| formula | space group | case | method | remark | result |
|---|---|---|---|---|---|
| orthorhombic Rb$_3$AuGe$_4$ | Pmmn, #59 | substitutional gallium impurity at the germanium site (GaGe), site 4e, (x, y, z) = (0.25, 0.64, 0.17), μ limit with the lowest defect E$_{form}$ | r2SCAN with HSE06 band edges | - | formation energy (E$_F$ = E$_g$/2) 0.54 eV |
| AgCu2NiCl6 | P-1 | - | r2SCAN+U | - | ρ × λ (worst axis) 202 ×10⁻¹⁶ Ω m²; spin polarization of the current 100 % |
| BN | F-43m | S on N's site next to a vacancy of N | DFT-HSE06 | S_N–v_N can rearrange into a lower defect; shallow levels aren't counted | q$_{max}$ (most positive stable charge) 2 e |
| rhombohedral SrNi$_6$Al$_{12}$ | R-3m, #166 | - | DFT-r2SCAN | - | volume-normalized absorption cross section of a small nanosphere in water (400–700 nm) 12 μm²/μm³; volume-normalized absorption cross section of a small nanosphere in water (700–1350 nm) 3.9 μm²/μm³ |